| Crystal | Symmetry | Theory | Result |
|---|---|---|---|
| Ir₂MnZr₃ | #65 | r²SCAN | plasma frequency 4.21 eV; rms Fermi velocity 3.78 ×10⁵ m/s; resistivity times mean free path 11.6 ×10⁻¹⁶ Ω m²; lowest plasma frequency 4.12 eV; highest plasma frequency 4.34 eV; resistivity times mean free path along best axis 10.7 ×10⁻¹⁶ Ω m² |
| SnCu₂Ba | #166 | r²SCAN | plasma frequency 4.18 eV; rms Fermi velocity 7.11 ×10⁵ m/s; resistivity times mean free path 21.2 ×10⁻¹⁶ Ω m²; lowest plasma frequency 2.52 eV; highest plasma frequency 4.80 eV; resistivity times mean free path along best axis 16.9 ×10⁻¹⁶ Ω m² |
| NiCu8Au2 | C2/m | r²SCAN | plasma frequency 6.73 eV; rms Fermi velocity 7.96 ×10⁵ m/s; resistivity times mean free path 8.93 ×10⁻¹⁶ Ω m²; lowest plasma frequency 6.69 eV; highest plasma frequency 6.80 eV; resistivity times mean free path along best axis 8.79 ×10⁻¹⁶ Ω m² |
| Ga₄Ir₃Ni | #139 | r²SCAN | plasma frequency 5.79 eV; rms Fermi velocity 8.03 ×10⁵ m/s; resistivity times mean free path 12.9 ×10⁻¹⁶ Ω m²; lowest plasma frequency 4.83 eV; highest plasma frequency 7.34 eV; resistivity times mean free path along best axis 8.04 ×10⁻¹⁶ Ω m² |
| Ca₅Ge₂As₆ | #55 | r²SCAN | plasma frequency 0.61 eV; rms Fermi velocity 3.00 ×10⁵ m/s; resistivity times mean free path 475 ×10⁻¹⁶ Ω m²; lowest plasma frequency 0.22 eV; highest plasma frequency 0.84 eV; resistivity times mean free path along best axis 242 ×10⁻¹⁶ Ω m² |
| Cu₂MnSc₃ | #123 | r²SCAN | plasma frequency 3.44 eV; rms Fermi velocity 3.69 ×10⁵ m/s; resistivity times mean free path 16.6 ×10⁻¹⁶ Ω m²; lowest plasma frequency 1.51 eV; highest plasma frequency 4.07 eV; resistivity times mean free path along best axis 12.2 ×10⁻¹⁶ Ω m² |
| HoCu4In | F-43m | r²SCAN | plasma frequency 1.35 eV; rms Fermi velocity 4.38 ×10⁵ m/s; resistivity times mean free path 142 ×10⁻¹⁶ Ω m² |
| Zn₂AgZr₃ | #123 | r²SCAN | plasma frequency 3.21 eV; rms Fermi velocity 3.78 ×10⁵ m/s; resistivity times mean free path 19.0 ×10⁻¹⁶ Ω m²; lowest plasma frequency 2.87 eV; highest plasma frequency 3.36 eV; resistivity times mean free path along best axis 16.8 ×10⁻¹⁶ Ω m² |
| Zn₆GdLaSi₃ | #174 | r²SCAN | plasma frequency 1.58 eV; rms Fermi velocity 3.63 ×10⁵ m/s; resistivity times mean free path 80.1 ×10⁻¹⁶ Ω m²; lowest plasma frequency 1.45 eV; highest plasma frequency 1.82 eV; resistivity times mean free path along best axis 64.9 ×10⁻¹⁶ Ω m² |
| ErIr2Si2 | I4/mmm | r²SCAN | plasma frequency 4.53 eV; rms Fermi velocity 5.89 ×10⁵ m/s; resistivity times mean free path 16.6 ×10⁻¹⁶ Ω m²; lowest plasma frequency 3.93 eV; highest plasma frequency 5.53 eV; resistivity times mean free path along best axis 11.9 ×10⁻¹⁶ Ω m² |
| Sn₄Cu₃IrLa₂ | #115 | r²SCAN | plasma frequency 4.05 eV; rms Fermi velocity 5.35 ×10⁵ m/s; resistivity times mean free path 17.2 ×10⁻¹⁶ Ω m²; lowest plasma frequency 3.27 eV; highest plasma frequency 4.39 eV; resistivity times mean free path along best axis 14.9 ×10⁻¹⁶ Ω m² |
| AuRh₃Ca₂ | #166 | r²SCAN | plasma frequency 3.31 eV; rms Fermi velocity 3.62 ×10⁵ m/s; resistivity times mean free path 19.0 ×10⁻¹⁶ Ω m²; lowest plasma frequency 1.82 eV; highest plasma frequency 3.84 eV; resistivity times mean free path along best axis 14.5 ×10⁻¹⁶ Ω m² |
| In₃Ni₁₂V | #123 | r²SCAN | plasma frequency 2.47 eV; rms Fermi velocity 2.21 ×10⁵ m/s; resistivity times mean free path 21.9 ×10⁻¹⁶ Ω m²; lowest plasma frequency 1.88 eV; highest plasma frequency 2.71 eV; resistivity times mean free path along best axis 18.5 ×10⁻¹⁶ Ω m² |
| Ti5VGa2 | P-4m2 | r²SCAN | plasma frequency 1.79 eV; rms Fermi velocity 1.38 ×10⁵ m/s; resistivity times mean free path 23.4 ×10⁻¹⁶ Ω m²; lowest plasma frequency 1.75 eV; highest plasma frequency 1.81 eV; resistivity times mean free path along best axis 23.3 ×10⁻¹⁶ Ω m² |
| Ru₃Y₂ | #64 | r²SCAN | plasma frequency 2.50 eV; rms Fermi velocity 2.88 ×10⁵ m/s; resistivity times mean free path 26.2 ×10⁻¹⁶ Ω m²; lowest plasma frequency 1.10 eV; highest plasma frequency 3.15 eV; resistivity times mean free path along best axis 18.7 ×10⁻¹⁶ Ω m² |
| SnPdLaGe | #63 | r²SCAN | plasma frequency 4.14 eV; rms Fermi velocity 6.23 ×10⁵ m/s; resistivity times mean free path 19.2 ×10⁻¹⁶ Ω m²; lowest plasma frequency 2.54 eV; highest plasma frequency 4.82 eV; resistivity times mean free path along best axis 13.8 ×10⁻¹⁶ Ω m² |
| Mg₄CaGe₂ | #136 | r²SCAN | plasma frequency 2.91 eV; rms Fermi velocity 4.59 ×10⁵ m/s; resistivity times mean free path 29.0 ×10⁻¹⁶ Ω m²; lowest plasma frequency 2.54 eV; highest plasma frequency 3.07 eV; resistivity times mean free path along best axis 27.0 ×10⁻¹⁶ Ω m² |
| Au₆AgCuBa₂ | #12 | r²SCAN | plasma frequency 2.94 eV; rms Fermi velocity 4.99 ×10⁵ m/s; resistivity times mean free path 32.0 ×10⁻¹⁶ Ω m²; lowest plasma frequency 2.03 eV; highest plasma frequency 3.88 eV; resistivity times mean free path along best axis 20.5 ×10⁻¹⁶ Ω m² |
| Cr2TiSe4 | Cm | r²SCAN | plasma frequency 0.81 eV; rms Fermi velocity 1.71 ×10⁵ m/s; resistivity times mean free path 151 ×10⁻¹⁶ Ω m²; lowest plasma frequency 0.71 eV; highest plasma frequency 0.95 eV; resistivity times mean free path along best axis 138 ×10⁻¹⁶ Ω m² |
| Ba3Sr2Ca4 | C2/m | r²SCAN | plasma frequency 1.46 eV; rms Fermi velocity 2.26 ×10⁵ m/s; resistivity times mean free path 58.4 ×10⁻¹⁶ Ω m²; lowest plasma frequency 1.39 eV; highest plasma frequency 1.53 eV; resistivity times mean free path along best axis 52.3 ×10⁻¹⁶ Ω m² |
| Al₃Ag | #166 | r²SCAN | plasma frequency 9.18 eV; rms Fermi velocity 12.7 ×10⁵ m/s; resistivity times mean free path 7.84 ×10⁻¹⁶ Ω m²; lowest plasma frequency 9.00 eV; highest plasma frequency 9.54 eV; resistivity times mean free path along best axis 7.42 ×10⁻¹⁶ Ω m² |
| Ni2Pd4Cu3 | C2/m | r²SCAN | plasma frequency 5.21 eV; rms Fermi velocity 4.65 ×10⁵ m/s; resistivity times mean free path 10.4 ×10⁻¹⁶ Ω m²; lowest plasma frequency 4.50 eV; highest plasma frequency 6.06 eV; resistivity times mean free path along best axis 6.74 ×10⁻¹⁶ Ω m² |
| Cu2SbSe3 | C2/m | r2SCAN+rVV10 | plasma frequency 2.06 eV; rms Fermi velocity 2.59 ×10⁵ m/s; resistivity times mean free path 32.7 ×10⁻¹⁶ Ω m²; lowest plasma frequency 1.46 eV; highest plasma frequency 2.84 eV; resistivity times mean free path along best axis 18.3 ×10⁻¹⁶ Ω m² |
| TiRhPtAu | I-4m2 | r²SCAN | plasma frequency 4.53 eV; rms Fermi velocity 4.88 ×10⁵ m/s; resistivity times mean free path 13.3 ×10⁻¹⁶ Ω m²; lowest plasma frequency 4.08 eV; highest plasma frequency 5.32 eV; resistivity times mean free path along best axis 9.46 ×10⁻¹⁶ Ω m² |
| L12 Pt₃Y | #221 | r²SCAN | plasma frequency 5.00 eV; rms Fermi velocity 4.75 ×10⁵ m/s; resistivity times mean free path 10.9 ×10⁻¹⁶ Ω m² |
| Co₃LaGe₂ | #194 | r²SCAN | plasma frequency 2.88 eV; rms Fermi velocity 2.26 ×10⁵ m/s; resistivity times mean free path 17.3 ×10⁻¹⁶ Ω m²; lowest plasma frequency 1.95 eV; highest plasma frequency 3.25 eV; resistivity times mean free path along best axis 13.6 ×10⁻¹⁶ Ω m² |
| Ni₄Nb₉Si | #140 | r²SCAN | plasma frequency 2.09 eV; rms Fermi velocity 1.59 ×10⁵ m/s; resistivity times mean free path 20.5 ×10⁻¹⁶ Ω m²; lowest plasma frequency 1.66 eV; highest plasma frequency 2.76 eV; resistivity times mean free path along best axis 13.5 ×10⁻¹⁶ Ω m² |
| Mg₉LaSr₂ | #166 | r²SCAN | plasma frequency 3.37 eV; rms Fermi velocity 4.21 ×10⁵ m/s; resistivity times mean free path 19.9 ×10⁻¹⁶ Ω m²; lowest plasma frequency 3.27 eV; highest plasma frequency 3.56 eV; resistivity times mean free path along best axis 17.4 ×10⁻¹⁶ Ω m² |
| HfZr9Zn2 | P4/mmm | r²SCAN | plasma frequency 2.75 eV; rms Fermi velocity 2.52 ×10⁵ m/s; resistivity times mean free path 17.9 ×10⁻¹⁶ Ω m²; lowest plasma frequency 2.22 eV; highest plasma frequency 2.98 eV; resistivity times mean free path along best axis 15.3 ×10⁻¹⁶ Ω m² |
| HfAsS | #71 | r²SCAN | plasma frequency 1.95 eV; rms Fermi velocity 4.06 ×10⁵ m/s; resistivity times mean free path 58.4 ×10⁻¹⁶ Ω m²; lowest plasma frequency 0.86 eV; highest plasma frequency 3.05 eV; resistivity times mean free path along best axis 25.2 ×10⁻¹⁶ Ω m² |
| Zn₆Au₂Zr | #12 | r²SCAN | plasma frequency 4.44 eV; rms Fermi velocity 6.17 ×10⁵ m/s; resistivity times mean free path 17.0 ×10⁻¹⁶ Ω m²; lowest plasma frequency 3.50 eV; highest plasma frequency 5.12 eV; resistivity times mean free path along best axis 13.1 ×10⁻¹⁶ Ω m² |
| SnPdRhLaSb | #129 | r²SCAN | plasma frequency 4.43 eV; rms Fermi velocity 6.11 ×10⁵ m/s; resistivity times mean free path 15.9 ×10⁻¹⁶ Ω m²; lowest plasma frequency 3.44 eV; highest plasma frequency 4.85 eV; resistivity times mean free path along best axis 13.5 ×10⁻¹⁶ Ω m² |